DFT results

C36H30Cl4O2P2Ti (space group P-1)
functional: r2SCAN+rVV10
energy above hull: 142 meV/atom
cohesive energy: 5.15 eV/atom
density: 1.49 g/cm³

InRb3Cs2Br6 (space group C2/m)
functional: r2SCAN+rVV10
energy above hull: 45 meV/atom
cohesive energy: 3.06 eV/atom
density: 3.72 g/cm³